Simulation summary

Within r2SCAN+rVV10, amorphous SiO₂-Al₂O₃-MgO (molar ratio 66.3:20.5:13.3) (remark: a learned potential made the glass) is found to have a specific mass of 2.56 g/cc.
Within GGA-PBEsol, Na₂Au₂Zn in I4/mmm, no. 139 is found to have a volumetric mass density of 6.94 g/cc, an energy relative to competing phases of 253 meV atom⁻¹ and a D(EF) of 0.31 per eV per atom.
Sr₄ZrIr₂O₉ in P321, no. 150 was studied in r2SCAN meta-GGA, where its volumetric mass density equals 7.19 g/cc, its energy relative to competing phases equals 52 meV atom⁻¹ and its cohesion energy equals 5.79 eV atom⁻¹.
Within r2SCAN+rVV10, amorphous TiO₂-La₂O₃-HfO₂-SiO₂ (molar ratio 61.5:11.7:15.6:11.2) (remark: a learned potential made the glass) is found to have a gravimetric density of 5.151 g/cc, a modulus of elasticity of 108.118 GPa, an average coordination number of the cations of 5.899, a mean bond length ⟨d⟩ of 2.106 Å and a formation energy per atom of -3.472 eV atom⁻¹.
As measured, ZnPtF6 (R-3) has a density of 6.31 g/cm³ (LiSbF6 type, powder). Within r2SCAN meta-GGA, ZnPtF₆ in R3̄, no. 148 is found to have a volumetric mass density of 6.32 g/cc, an energy relative to competing phases of -85 meV atom⁻¹ and a cohesion energy of 3.51 eV atom⁻¹.
amorphous In₂O₃-Ga₂O₃-ZnO (31.2 mol% In₂O₃ and 25 mol% Ga₂O₃, balance ZnO) was studied in r2SCAN+rVV10 (remark: a learned potential made the glass), where its specific mass equals 6.15 g/cc.
Within r2SCAN meta-GGA, Cu₂Ta₄O₁₁ in C2/c, no. 15 is found to have a volumetric mass density of 8.18 g/cc, an energy relative to competing phases of 34 meV atom⁻¹ and a cohesion energy of 6.77 eV atom⁻¹.
MgAu₂S₂ in P4₁2₁2, no. 92 was studied in r2SCAN+rVV10, where its volumetric mass density equals 7.05 g/cc, its energy relative to competing phases equals 46 meV atom⁻¹ and its cohesion energy equals 3.79 eV atom⁻¹.
amorphous Hf46Ti30La24 oxide was studied in r2SCAN+rVV10 (remark: a learned potential made the glass), where its gravimetric density equals 7.065 g/cc, its modulus of elasticity equals 112.688 GPa, its average coordination number of the cations equals 6.309, its mean bond length ⟨d⟩ equals 2.171 Å and its formation energy per atom equals -3.647 eV atom⁻¹.
Within r2SCAN meta-GGA, In3Ti2S8 in Imm2 is found to have a volumetric mass density of 4.01 g/cc, an energy relative to competing phases of 29 meV atom⁻¹ and a cohesion energy of 4.17 eV atom⁻¹.
WMo2O6 in P42/mnm was studied in r2SCAN meta-GGA, where its volumetric mass density equals 7.83 g/cc, its energy relative to competing phases equals 61 meV atom⁻¹ and its cohesion energy equals 6.08 eV atom⁻¹.
BiW2Se3SBr2Cl in P-1 was studied in r2SCAN meta-GGA, where its volumetric mass density equals 6.53 g/cc, its energy relative to competing phases equals 24 meV atom⁻¹ and its cohesion energy equals 4.04 eV atom⁻¹.